Calculated properties

Task: estimate the EAM (force field) result for Ag8 Cu1 Ni1 (space group Cmmm, No. 65) (biaxially strained by +3% in the (001) plane, cell otherwise fixed) (remark: without LO-TO splitting).
Answer: highest Γ-point phonon frequency 176 cm-1

Q: What does r2SCANh give for bismuth oxide (Bi2O3) (space group P-42_1c, No. 114) (remark: without LO-TO splitting)?
A: The highest Γ-point phonon frequency is 654 cm-1.

Task: estimate the GGA-PBEsol result for Cs1 Hg1 Na1 S2 (space group I-4m2, No. 119) (remark: without LO-TO splitting).
Answer: highest Γ-point phonon frequency 275 cm-1

Q: What does r²SCAN give for Ca1 Cl1 O6 Tl1 (space group P312, No. 149) (remark: without LO-TO splitting)?
A: The highest Γ-point phonon frequency is 670 cm-1.